Compound, Symmetry, Method, Conduction-band effective mass [m₀]
MgCd3Se2Te2, Cmm2, LDA, 0.08